## Ru (0001)/LaRh₂ (111) stack
r2SCAN+rVV10 results
work of separation: 3.31 J/m²
shortest distance across: 2.63 Å
contact potential: 2.09 eV

## NdS₂ (010)/CaS (100) stack, lattice match 2
r2SCAN+rVV10 results
work of separation: 0.585 J/m²
shortest distance across: 2.87 Å
interface dipole: 0.214 eV